DFT results

* W2FeB2 [P4/mbm]: r2SCAN with spin–orbit coupling m<sub>L</sub>(Fe) with spins along the c direction 0.123 Bohr magnetons